We ran rVV10 on C10H10Cl2N2Pd (space group #12) (remark: doubtful) and found that its directionally averaged hole effective mass (harmonic mean) is 4.598 m_0.
When Ga4V2Mg (space group #139) is calculated with r2SCAN meta-GGA, the Mg-site Vzz is 1.14 ×10²¹ V/m², the electric field gradient asymmetry η at the magnesium nucleus is 0.00, the size of the Mg NMR quadrupolar coupling CQ is 5.47 MHz, the highest Mg NQR frequency is 1.64 MHz, the V-site Vzz is -4.59 ×10²¹ V/m² and the electric field gradient asymmetry η at the vanadium nucleus is 0.00.